Simulation summary

When CsCoVF6 (P-1) is calculated with r2SCAN+U, the Cs 5p PDOS per atom integrated over occupied states is 6.0, the cesium 5p band centre (filled states only, valence band top at zero) is -7.60 eV, the Co 3d PDOS per atom integrated over occupied states is 7.1, the cobalt 3d band centre (filled states only, valence band top at zero) is -2.70 eV, the V 3d PDOS per atom integrated over occupied states is 2.9 and the vanadium 3d band centre (filled states only, valence band top at zero) is -2.30 eV.